Calculated properties

At the VASP (HSE06 on PBE+U geometries) level, Hg incorporated in a 4-nanometer Ga₂₂In₁₄N₃₆ film shows a log10(τ_SRH) of -4.23 s and a log₁₀ IQE at 10 A/cm² of 1.88 %.

At the HSE06 multiphonon and radiative capture coefficients in Shockley-Read-Hall statistics level, Ba incorporated in a 8-nanometer Al₅Ga₁₇In₁₄N₃₆ film shows a log10(τ_SRH) of -8.24 s.

At the VASP (PBE+U) level, mercury in a 400 nm thick film of Ga₂₁In₁₅N₃₆ with a doping level of 1×10^18 cm^-3 shows a log10(τ_SRH) of -6.20 s and an open-circuit voltage of 1.51 V.